Calculated properties

[r²SCAN] ScPd in Pnma, #62: N(E_F) = 0.57 per eV per atom
[r²SCAN] Tb11In6Ge4 in I4/mmm, #139: N(E_F) = 0.40 per eV per atom
[r²SCAN] BaNiPu2N4 in Cmcm: N(E_F) = 0.37 per eV per atom
[r²SCAN] Cr3GaN in P2_1/m, #11: N(E_F) = 0.21 per eV per atom
[r²SCAN] Ta3Zn2N in P4_132, #213: N(E_F) = 0.16 per eV per atom
[r²SCAN] CaCuAg in P-6m2, #187: N(E_F) = 0.37 per eV per atom
[r²SCAN] LaSc2Se4 in Cmcm, #63: N(E_F) = 0.38 per eV per atom
[r2SCAN+rVV10] Sc4HfSb5 in Immm, #71: N(E_F) = 0.25 per eV per atom